With DFT-r2SCAN, we obtain for orthorhombic YFeNi (Imma, No. 74) an absolute value of the nuclear quadrupole coupling constant of nickel of 5.33 MHz and a highest NQR transition frequency for Ni of 3.02 MHz.

Calculations on tetragonal La2Zn3InGa4 (P-4m2, No. 115) with DFT-r2SCAN yield an absolute value of the nuclear quadrupole coupling constant of indium of 156 MHz and a highest NQR transition frequency for In of 25.9 MHz.

With DFT-r2SCAN, we obtain for monoclinic Na2MgGeO4 (Pc, No. 7) an absolute value of the nuclear quadrupole coupling constant of germanium of 2.24 MHz and a highest NQR transition frequency for Ge of 0.348 MHz.

Calculations on triclinic C16H12ClNOS (P-1, No. 2) with r²SCAN+rVV10 yield an absolute value of the nuclear quadrupole coupling constant of nitrogen of 3.34 MHz, a highest NQR transition frequency for N of 2.91 MHz, a main component Vzz of the EFG tensor at S of -24.5 ×10²¹ V/m², a S quadrupolar asymmetry parameter ηQ of 0.71, an absolute value of the nuclear quadrupole coupling constant of sulfur of 41.1 MHz and a highest NQR transition frequency for S of 22.2 MHz.

With DFT-r2SCAN, we obtain for monoclinic Pd8CuBi2 (C2/m, No. 12) an absolute value of the nuclear quadrupole coupling constant of bismuth of 96.9 MHz and a highest NQR transition frequency for Bi of 14.9 MHz.

With r²SCAN+rVV10, we obtain for RbKHgZnAs2 (P3m1) an absolute value of the nuclear quadrupole coupling constant of potassium of 1.11 MHz, a highest NQR transition frequency for K of 0.555 MHz, a main component Vzz of the EFG tensor at Zn of 11.3 ×10²¹ V/m², a Zn quadrupolar asymmetry parameter ηQ of 0.00, an absolute value of the nuclear quadrupole coupling constant of zinc of 33.3 MHz and a highest NQR transition frequency for Zn of 9.99 MHz.

With DFT-r2SCAN, we obtain for orthorhombic NaIn(SeO3)2 (Pnma, No. 62) an absolute value of the nuclear quadrupole coupling constant of indium of 50.9 MHz and a highest NQR transition frequency for In of 8.24 MHz.

With DFT-r2SCAN, we obtain for orthorhombic ZrTiRu (Cmcm, No. 63) an absolute value of the nuclear quadrupole coupling constant of titanium of 15.4 MHz, a highest NQR transition frequency for Ti of 3.26 MHz, a main component Vzz of the EFG tensor at Ru of -0.30 ×10²¹ V/m², a Ru quadrupolar asymmetry parameter ηQ of 0.12, an absolute value of the nuclear quadrupole coupling constant of ruthenium of 3.28 MHz and a highest NQR transition frequency for Ru of 0.982 MHz.

Calculations on tetragonal CaPd4Ga8 (I4/mmm, No. 139) with DFT-r2SCAN yield an absolute value of the nuclear quadrupole coupling constant of palladium of 62.2 MHz and a highest NQR transition frequency for Pd of 18.5 MHz.

Calculations on tetragonal ReAlGe (I4mm, No. 107) with DFT-r2SCAN yield an absolute value of the nuclear quadrupole coupling constant of aluminum of 6.35 MHz, a highest NQR transition frequency for Al of 1.90 MHz, a main component Vzz of the EFG tensor at Ge of -1.66 ×10²¹ V/m², a Ge quadrupolar asymmetry parameter ηQ of 0.00, an absolute value of the nuclear quadrupole coupling constant of germanium of 7.88 MHz and a highest NQR transition frequency for Ge of 1.31 MHz.

With DFT-r2SCAN, we obtain for orthorhombic BaCaGe (Pnma, No. 62) an absolute value of the nuclear quadrupole coupling constant of calcium of 0.329 MHz, a highest NQR transition frequency for Ca of 0.070 MHz, a main component Vzz of the EFG tensor at Ge of 1.42 ×10²¹ V/m², a Ge quadrupolar asymmetry parameter ηQ of 0.09, an absolute value of the nuclear quadrupole coupling constant of germanium of 6.72 MHz and a highest NQR transition frequency for Ge of 1.12 MHz.

Calculations on orthorhombic CsNpCuPo3 (Cmcm, No. 63) with r²SCAN+rVV10 yield an absolute value of the nuclear quadrupole coupling constant of copper of 2.75 MHz and a highest NQR transition frequency for Cu of 1.38 MHz.